First-principles data

Formula	Symmetry	Theory	Remark	Result
CdGa$_{2}$SnO$_{6}$	P-6m2	LDA	-	unit cell volume 123.2 Å³; number of formula units Z 1
AuNiIn	F-43m	r2SCAN	-	unit cell volume 231.4 Å³; number of atoms in the cell 12; volume per atom 19.28 Å³
CsTlSiSe3	P-1	r2SCAN+rVV10	-	unit cell volume 390.0 Å³; number of formula units Z 2; volume per atom 32.50 Å³
Sc$_{5}$SbBi$_{4}$	Immm	PET-OMat-S (machine-learned potential)	-	unit cell volume (20 atoms) 542.8 Å³
BaSr$_{3}$Ag$_{4}$Se$_{6}$	Cm	HSE06	-	unit cell volume 746.4 Å³; number of formula units Z 2; volume per atom 26.66 Å³
FrK$_{2}$As	Fm-3m	PBEsol	-	unit cell volume (Z = 4) 571.3 Å³
GaBAs$_{2}$	Aem2	r2SCAN+rVV10	-	unit cell volume (Z = 4) 354.8 Å³
In$_{3}$Sn$_{2}$	R-3m	r2SCAN	-	unit cell volume (hexagonal axes) 401.8 Å³; number of formula units Z 3
Zn3HgSSeTe2	Cm	r2SCAN	-	unit cell volume 419.7 Å³; number of formula units Z 2
Cs$_{7}$LiSi$_{8}$	Pa-3	r2SCAN	-	unit cell volume 2418 Å³; number of formula units Z 4
CoGaSn	I4mm	PET-OMat-S (machine-learned potential)	-	unit cell volume 108.1 Å³; number of formula units Z 2
MnFePd$_{6}$	P4/mmm	MACE-MPA-0 (machine-learned potential)	-	unit cell volume (Z = 1) 121.0 Å³
Ca$_{4}$Mg$_{3}$FeSi$_{8}$O$_{24}$	P1	r2SCAN+U	-	unit cell volume (Z = 1) 442.8 Å³
Zr$_{2}$TiNi	P4mm	EAM (force field)	doubtful: it relaxed to a cell whose proportions differ from the given one's by over 8%	unit cell volume 72.36 Å³; number of formula units Z 1; volume per atom 18.09 Å³
Ca$_{6}$AgAuSn$_{4}$	I4/mmm	HSE06	-	unit cell volume 650.4 Å³; number of formula units Z 2
Hf$_{4}$GaPbAs$_{6}$	I-42m	rMS-RPBEl	-	unit cell volume 468.3 Å³; number of formula units Z 2; volume per atom 19.51 Å³
CuAl$_{3}$	C2/m	PET-OMat-S (machine-learned potential)	-	unit cell volume 120.0 Å³; number of atoms in the cell 8
SbSeS	C2/m	SevenNet-l3i5+D3(BJ) (machine-learned potential)	-	unit cell volume 581.1 Å³; number of formula units Z 8
Fe(PO$_{4}$)F	C2/c	r2SCAN+U	-	unit cell volume 340.2 Å³; number of atoms in the cell 28
CoPt2Cu5	I4/mmm	r2SCAN	-	unit cell volume (16 atoms) 200.0 Å³
delta-gadolinium disilicate	Pnma	r2SCAN	-	unit cell volume 582.1 Å³; number of atoms in the cell 44
dipotassium hexafluoromanganate (K$_{2}$MnF$_{6}$)	P6$_{3}$mc	r2SCAN+U	-	unit cell volume (Z = 2) 257.9 Å³
NbS2	Fmm2	vdW-DF-cx	-	unit cell volume 230.4 Å³; number of atoms in the cell 12; volume per atom 19.20 Å³
Cs2Au2SnS4	Fddd	r2SCAN+rVV10	-	unit cell volume 2130 Å³; number of atoms in the cell 72; volume per atom 29.58 Å³